[r²SCAN] Ti3Rh (space group Cmcm): stiffness coefficient c11 = 238 GPa, stiffness coefficient c12 = 82.3 GPa, stiffness coefficient c13 = 115 GPa, stiffness coefficient c22 = 230 GPa, stiffness coefficient c23 = 126 GPa, stiffness coefficient c33 = 222 GPa
[r²SCAN+rVV10] WMoSe4 (space group P-6m2): stiffness coefficient c11 = 193 GPa, stiffness coefficient c12 = 45.9 GPa, stiffness coefficient c13 = 13.7 GPa, stiffness coefficient c33 = 43.5 GPa, stiffness coefficient c44 = 14.0 GPa
[r²SCAN] BaCa2Ga2Ge2 (space group Immm): stiffness coefficient c44 = 35.5 GPa, stiffness coefficient c55 = 37.1 GPa, stiffness coefficient c66 = 37.0 GPa
[r²SCAN] Y2Al2Ge3 (space group C2/m): stiffness coefficient c44 = 37.5 GPa, stiffness coefficient c55 = 44.5 GPa, stiffness coefficient c66 = 38.9 GPa, stiffness coefficient c15 = -16.0 GPa, stiffness coefficient c25 = 0.9 GPa, stiffness coefficient c35 = 6.7 GPa
[r²SCAN] LaHfF7 (space group P2_1): stiffness coefficient c46 = 1.9 GPa
[r²SCAN+U] CaZn2MnF8 (space group I-4) (remark: elastically unstable): stiffness coefficient c11 = 140 GPa, stiffness coefficient c12 = 76.3 GPa, stiffness coefficient c13 = 52.7 GPa, stiffness coefficient c33 = 128 GPa, stiffness coefficient c44 = 15.9 GPa, stiffness coefficient c66 = 0.9 GPa
[r²SCAN] SrGa2O4 (space group P2_1/c): stiffness coefficient c46 = 6.7 GPa
[r²SCAN+rVV10 and r²SCAN] TiOF2 (space group C222_1): stiffness coefficient c11 = 143 GPa, stiffness coefficient c12 = 25.7 GPa, stiffness coefficient c13 = 75.2 GPa, stiffness coefficient c22 = 54.5 GPa, stiffness coefficient c23 = 37.6 GPa, stiffness coefficient c33 = 186 GPa
[r²SCAN] Sc3Rh7P4 (space group C2/m): stiffness coefficient c11 = 314 GPa, stiffness coefficient c12 = 144 GPa, stiffness coefficient c13 = 139 GPa, stiffness coefficient c22 = 280 GPa, stiffness coefficient c23 = 151 GPa, stiffness coefficient c33 = 288 GPa
[r²SCAN+U] Gd2Ni2O5 (space group P4/mmm): stiffness coefficient c11 = 333 GPa, stiffness coefficient c12 = 184 GPa, stiffness coefficient c13 = 42.6 GPa, stiffness coefficient c33 = 222 GPa, stiffness coefficient c44 = 24.6 GPa, stiffness coefficient c66 = 102 GPa
[r²SCAN] Zr4NiAg (space group P4/mcc) (remark: elastically unstable): stiffness coefficient c11 = 144 GPa, stiffness coefficient c12 = 116 GPa, stiffness coefficient c13 = 89.1 GPa, stiffness coefficient c33 = 151 GPa, stiffness coefficient c44 = 21.0 GPa, stiffness coefficient c66 = -4.3 GPa
[r²SCAN] LaMg2VN4 (space group Pmn2_1): stiffness coefficient c44 = 40.1 GPa, stiffness coefficient c55 = 60.5 GPa, stiffness coefficient c66 = 56.1 GPa
[r²SCAN+rVV10] BaIn2Sb2 (space group R-3m): stiffness coefficient c11 = 76.7 GPa, stiffness coefficient c12 = 20.0 GPa, stiffness coefficient c13 = 26.1 GPa, stiffness coefficient c33 = 63.6 GPa, stiffness coefficient c44 = 24.9 GPa, stiffness coefficient c14 = 12.7 GPa
[r²SCAN] Y2Zn16Ga (space group R3m): stiffness coefficient c11 = 176 GPa, stiffness coefficient c12 = 56.6 GPa, stiffness coefficient c13 = 48.0 GPa, stiffness coefficient c33 = 196 GPa, stiffness coefficient c44 = 65.8 GPa, stiffness coefficient c14 = -0.6 GPa
[r²SCAN] SrPd5Te2 (space group Immm): stiffness coefficient c11 = 116 GPa, stiffness coefficient c12 = 64.7 GPa, stiffness coefficient c13 = 69.7 GPa, stiffness coefficient c22 = 176 GPa, stiffness coefficient c23 = 98.9 GPa, stiffness coefficient c33 = 139 GPa
[r²SCAN] MnNi5Zn6 (space group Immm): stiffness coefficient c11 = 218 GPa, stiffness coefficient c12 = 140 GPa, stiffness coefficient c13 = 100 GPa, stiffness coefficient c22 = 169 GPa, stiffness coefficient c23 = 143 GPa, stiffness coefficient c33 = 224 GPa